{"compound": "K4TiO4", "space_group": "P-1", "method": "DFT-r2SCAN", "electron mass (at 28° from the normal to the bc plane) [m_e]": 0.57, "electron mass (at 23° from b) [m_e]": 0.64, "electron mass (at 7° from [101]) [m_e]": 0.71}
{"compound": "Rb2ScNpSe4", "space_group": "P2/m, #10", "method": "r2SCAN+rVV10", "electron mass (along b) [m_e]": 0.42, "electron mass (normal to the bc plane) [m_e]": 0.85, "electron mass (along c) [m_e]": 1.1}
{"compound": "CaTiVO5", "space_group": "C2/c", "method": "r2SCAN+U", "electron mass (at 2° from a) [m_e]": 1.2, "electron mass (along b) [m_e]": 1.3, "electron mass (at 2° from the normal to the ab plane) [m_e]": 1.4}
{"compound": "C2H3ClOS", "space_group": "Pnma, #62", "method": "r2SCAN+rVV10", "electron mass (along a) [m_e]": 5.4, "electron mass (along b) [m_e]": 6.2, "electron mass (along c) [m_e]": 9.8}
{"compound": "Sr2OBrCl", "space_group": "C2/m", "method": "r2SCAN+rVV10", "electron mass (along b) [m_e]": 0.39, "electron mass (at 15° from the normal to the bc plane) [m_e]": 1.1, "electron mass (at 15° from c) [m_e]": 1.1}
{"compound": "Zn2PaNpO8", "space_group": "C2/m, #12", "method": "DFT-r2SCAN", "electron mass (along b) [m_e]": 37}
{"compound": "BaGdAgSe3", "space_group": "Cmcm, #63", "method": "r2SCAN+rVV10", "electron mass (along a) [m_e]": 0.50, "electron mass (along b) [m_e]": 1.1, "electron mass (along c) [m_e]": 1.2}
{"compound": "CaSbF6", "space_group": "R-3, #148", "method": "DFT-r2SCAN", "electron mass (in the ab plane) [m_e]": 5.7, "electron mass (along c) [m_e]": 5.2}
{"compound": "tetragonal Gd2Mo3O12", "method": "DFT-r2SCAN", "electron mass (in the ab plane) [m_e]": 2.5, "electron mass (along c) [m_e]": 2.0}
{"compound": "Ti4VO8", "space_group": "P1, #1", "method": "r2SCAN+U", "electron mass (at 17° from [011]) [m_e]": 1.8, "electron mass (at 16° from [101]) [m_e]": 2.0, "electron mass (at 2° from [110]) [m_e]": 6.4}
{"compound": "In2SiF6", "space_group": "Fmmm, #69", "method": "r2SCAN+rVV10", "electron mass (along a) [m_e]": 0.53, "electron mass (along b) [m_e]": 1.6, "electron mass (along c) [m_e]": 2.3}
{"compound": "Li3Y2NpSe6", "space_group": "C2/m, #12", "method": "DFT-r2SCAN", "electron mass (along b) [m_e]": 0.38, "electron mass (along a) [m_e]": 0.38, "electron mass (normal to the ab plane) [m_e]": 0.58}
{"compound": "IrHCl4", "space_group": "C2/c, #15", "method": "r2SCAN+rVV10", "electron mass (along [101]) [m_e]": 0.81, "electron mass (at 6° from [10−1]) [m_e]": 16, "electron mass (along b) [m_e]": 22}
{"compound": "Li3Cr3GeO8", "space_group": "R-3m, #166", "method": "r2SCAN+U", "electron mass (in the ab plane) [m_e]": 1.9}
{"compound": "C24H30N4O6P2", "space_group": "P-1, #2", "method": "r2SCAN+rVV10", "electron mass (along a) [m_e]": 1.9, "electron mass (at 2° from [01−1]) [m_e]": 41}
{"compound": "Mn2GaCrO6", "space_group": "P1, #1", "method": "r2SCAN+U", "electron mass (at 21° from [1−1−1]) [m_e]": 3.9, "electron mass (at 8° from [110]) [m_e]": 4.2, "electron mass (at 15° from [01−1]) [m_e]": 5.9}
{"compound": "Rb2AgBr2Cl2", "space_group": "Pmm2, #25", "method": "r2SCAN+rVV10", "electron mass (along b) [m_e]": 3.0, "electron mass (along c) [m_e]": 5.0}
{"compound": "KAuP2", "space_group": "C2/c, #15", "method": "DFT-r2SCAN", "electron mass (at 19° from the normal to the bc plane) [m_e]": 0.21, "electron mass (along b) [m_e]": 0.37, "electron mass (at 19° from c) [m_e]": 0.39}
{"compound": "RbTlGeO3", "space_group": "P-1, #2", "method": "DFT-r2SCAN", "electron mass (at 8° from [1−11]) [m_e]": 0.51, "electron mass (at 3° from [1−1−1]) [m_e]": 0.75, "electron mass (at 17° from [110]) [m_e]": 1.3}
{"compound": "ZnB12H12", "space_group": "P-1, #2", "method": "r2SCAN+rVV10", "electron mass (along a) [m_e]": 0.22, "electron mass (at 8° from the normal to the ac plane) [m_e]": 18}
{"compound": "Ba2Ca2BiSbSe", "space_group": "I4mm, #107", "method": "r2SCAN+rVV10", "electron mass (in the ab plane) [m_e]": 0.20, "electron mass (along c) [m_e]": 1.3}
{"compound": "Sr2Ag(BO3)2", "space_group": "C2/m", "method": "DFT-r2SCAN", "electron mass (along b) [m_e]": 0.40, "electron mass (at 4° from the normal to the ab plane) [m_e]": 28}
{"compound": "CsKPbO3", "space_group": "C2/c", "method": "DFT-r2SCAN", "electron mass (along c) [m_e]": 0.44, "electron mass (along b) [m_e]": 0.60, "electron mass (normal to the bc plane) [m_e]": 0.65}
{"compound": "AgBO2", "space_group": "C2/m, #12", "method": "DFT-r2SCAN", "electron mass (at 29° from [101]) [m_e]": 0.41, "electron mass (at 9° from [10−1]) [m_e]": 0.88, "electron mass (along b) [m_e]": 1.8}